Task: estimate the MACE-MPA-0 (machine-learned potential) result for Pd₈Ge₃Si in Pmm2, #25.
Answer: unit cell volume 181.9 Å³, number of atoms in the cell 12 and volume per atom 15.16 Å³